DFT results

Q: What does r2SCAN+D3(BJ) give for HfP2O6ClF (P3m1)?
A: The unit cell volume (11 atoms) is 169.8 Å³ and the volume per atom is 15.43 Å³.

Task: estimate the MS0 result for LaMnRuP2 (I-4m2).
Answer: unit cell volume (10 atoms) 164.9 Å³

Q: What does PBE give for tetragonal Hf1 Mo1 Se4 (P4̄m2)?
A: The unit cell volume (Z = 1) is 133.4 Å³.

Task: estimate the r2SCAN result for CaLa<sub>2</sub>Mg<sub>2</sub> (Cmcm).
Answer: volume of the conventional unit cell 657.8 Å³ and number of atoms in the cell 20

Q: What does r2SCAN give for Mg2Cu (Fddd)?
A: The volume of the conventional unit cell (Z = 16) is 851.5 Å³ and the volume per atom is 17.74 Å³.

Task: estimate the HSE03 result for Hf<sub>2</sub>Ti<sub>2</sub>AsSb (I4mm).
Answer: cell volume 223.6 Å³ and number of atoms in the cell 12

Q: What does r2SCAN+rVV10 give for ZnAl<sub>2</sub>TaS<sub>6</sub> (P2<sub>1</sub>/c)?
A: The unit cell volume (Z = 4) is 788.0 Å³ and the volume per atom is 19.70 Å³.

Q: What does EAM (force field) give for MoAu<sub>3</sub> (R-3m)?
A: The conventional cell volume (hexagonal axes) is 204.7 Å³ and the number of formula units Z is 3.